Computed values

At the r²SCAN+rVV10 level, Y2SnSe (I41/amd) shows a N_4d(EF) of Y in states/(eV·Y atom) of 0.20, a N_5s(EF) of Sn in states/(eV·Sn atom) of 0.001, a N_5p(EF) of Sn in states/(eV·Sn atom) of 0.20 and a N_4p(EF) of Se in states/(eV·Se atom) of 0.040.